{"compound": "LiMg2RhF8", "space_group": "P-42_1m", "method": "DFT-r2SCAN", "cell volume (24 atoms) [Å³]": 264.5, "volume per atom [Å³]": 11.02}
{"compound": "Li2FeBO4", "space_group": "Pc", "method": "PBE+U", "conventional cell volume [Å³]": 150.9, "number of formula units Z": 2}
{"compound": "Li2PbPSb", "space_group": "P4mm", "method": "DFT-PBEsol", "volume of the unit cell (Z = 1) [Å³]": 114.2, "volume per atom [Å³]": 22.83}
{"compound": "Rb2CuAuC4", "space_group": "Pmmm", "method": "MS1", "unit cell volume (Z = 1) [Å³]": 215.7}
{"compound": "Ga5Al2N7", "space_group": "R-3m", "method": "PET-MAD-S 1.6 (machine-learned potential)", "cell volume V (hexagonal axes) [Å³]": 380.5, "number of formula units Z": 3}
{"compound": "ZrS2", "space_group": "Fm-3m", "method": "DFT (LDA)", "cell volume (12 atoms) [Å³]": 232.6}
{"compound": "ordered Ba1.5Sr0.5Sb", "space_group": "Immm", "method": "DFT-PBE", "unit cell volume [Å³]": 514.9, "number of atoms in the cell": 12}
{"compound": "TaPt4S6Se4", "space_group": "P3m1", "method": "rev-vdW-DF2", "volume of the conventional unit cell (Z = 1) [Å³]": 297.0}
{"compound": "FeTaSe3", "space_group": "P2_1/m", "method": "rVV10", "remark": "not the ground state", "unit cell volume [Å³]": 214.9, "number of formula units Z": 2}
{"compound": "IrSe2", "space_group": "P4_2/mnm", "method": "DFT-r2SCAN", "conventional cell volume [Å³]": 124.5, "number of formula units Z": 2, "volume per atom [Å³]": 20.75}
{"compound": "LiTaN2", "space_group": "I-42d", "method": "DFT-HSE06", "volume of the conventional unit cell [Å³]": 210.1, "number of atoms in the cell": 16}
{"compound": "KBaSc2O6", "space_group": "P4/mmm", "method": "DFT (LDA)", "conventional cell volume (Z = 1) [Å³]": 137.7}